Computed values

Zr₆CON [P4₂nm] by r2SCAN meta-GGA -> ρλ along the worst axis 29.4 ×10⁻¹⁶ Ω m²
AlGa₃Au₄Sr₂ [P4̄m2] by r2SCAN meta-GGA -> ρλ along the worst axis 31.6 ×10⁻¹⁶ Ω m²